Compound	Space group	Method	Result
intermetallic RuBe₂	P6₃/mmc, hexagonal	DFT-r2SCAN	mean on-site force constant Φ_ii of Ru 195 N/m; mean on-site force constant Φ_ii of Be 150 N/m
potassium mercury zinc hydride K₂HgZn₂H₆	P1̄, triclinic	r2SCAN + spin-orbit coupling	valence-band spin splitting Δ_v 0.00 meV; valence-band spin-splitting coefficient α 0.00 eV Å; conduction-band spin splitting Δ_c 0.00 meV; spin-splitting parameter α of the conduction band 0.00 eV Å